DFT results

ZrSiO₄ in I4₁/amd, F_{O}–V_{O} pair by PBE0 (remark: the host may rearrange around F_O(-1)) => binding energy (positive if they attract) (F_O(-1) + v_O(0) → F_O–v_O(-1)) 0.38 eV, binding energy (positive if they attract) (F_O(-1) + v_O(-1) → F_O–v_O(-2)) 0.50 eV
Pmc21 ScAlN2(010) [wurtzite (10-10)] on R-3 NiTiO3(10-11) by r²SCAN+rVV10 => work of separation 2.32 J/m², shortest distance across 1.90 Å, interface dipole -1.82 eV
Y₈PtGe₃Te₄ in R-3m by r²SCAN+rVV10 => electrons per atom (filled shells, Ge 4p) 3.3, band centre from the Fermi level (filled shells, Ge 4p) -1.67 eV, electrons per atom (filled shells, Te 5s) 1.7, band centre from the Fermi level (filled shells, Te 5s) -12.08 eV, electrons per atom (filled shells, Te 5p) 4.6, band centre from the Fermi level (filled shells, Te 5p) -3.71 eV
Pd₆S in P-31c, point defect Pd_{S}×, 42-site supercell by r²SCAN+SOC => density of states within about 0.4 eV of the Fermi level 0.723 states/eV per atom
La₂ZnAl₃ in Fmmm by DFT (r2SCAN) => states at the Fermi level 0.63 per eV per atom
Sr₅Si₂P₆ in Pbam, 300 K by r²SCAN+rVV10 => median speed (heat carriers along the worst direction) 2.2 km/s, median lifetime (heat carriers along the worst direction) 16 ps
Ru (10-10)/1L BiOI contact by r²SCAN+rVV10 with HSE06 band edges (remark: this method failed a lab check: a barrier's change between two contacts, against spectra) => hole barrier 2.48 eV
Ba₃NiRu₂O₉ in P6₃/mmc by r²SCAN+U => mean Bader basin volume (Ba) 21.7 Å³, mean Bader basin volume (Ni) 8.6 Å³, mean Bader basin volume (Ru) 9.7 Å³, mean Bader basin volume (O) 12.2 Å³
I4/mmm SrGa₄ (101)/Cmc2₁ Al₄CO₄ (010) stack by r²SCAN+rVV10 (remark: this method failed a lab check: work of separation) => work of separation 0.96 J/m²
Y₇InS₅ in Cmcm by DFT (r2SCAN) => resistivity times mean free path along worst axis 41.7 ×10⁻¹⁶ Ω m²
Ce₂Co₃Ge₅ in Ibam by DFT (r2SCAN) => electrons per atom (filled shells, Ce 5d) 2.5, band centre from the Fermi level (filled shells, Ce 5d) -2.98 eV, electrons per atom (filled shells, Ce 4f) 1.1, band centre from the Fermi level (filled shells, Ce 4f) -0.61 eV, electrons per atom (filled shells, Co 3d) 7.9, band centre from the Fermi level (filled shells, Co 3d) -1.74 eV
SrLa₄Al₄TiO₁₅ in Pmma by DFT (r2SCAN) => electron mass (along b) 0.71 m_e, electron mass (along a) 8.8 m_e
GaPSeS3 in P1, Se on Ga's site by r²SCAN with HSE06 band edges => transition level above valence band (+1/0) 0.99 eV, transition level below conduction band (+1/0) 2.15 eV, transition level above valence band (0/-1) 1.50 eV, transition level below conduction band (0/-1) 1.63 eV
β-As₂Te₃ in R-3m, (01-111) surface plane, outermost layer Te, subsurface As, from the bulk band edges by r²SCAN+rVV10 => surface electron affinity 4.5 eV
KLuO₂ in R-3m by DFT (r2SCAN) => distance to the next valence band 0.00 eV
Ge2SeTe, Li substituting for Ge (3-fold site) in a sheet, 25% Li by LAK (remark: doubtful) => work function 4.7 eV